DFT results

Task: estimate the r²SCAN+rVV10 with HSE06 band edges result for a barium vacancy defect in BaAs₂ in P2₁/c (Wyck. 2a, frac. coords. 0 0 0, most defect-favoring growth limit) (remark: The perfect crystal gains by a distortion that a defect or a carrier set off in another calculation, so it is probably unstable at 0 K, and these numbers are for the undistorted form).
Answer: charge-state -2 formation energy (E_F at the VB maximum) 2.00 eV